According to MACE-MPA-0 (machine-learned potential), Ga7P3As3Sb (space group #160) (uniaxial [0001] strain of +2.4%, laterally clamped) has an E_strain of 5.310 meV/atom and a stress along the uniaxial loading direction (positive for tension) of 2.982 GPa.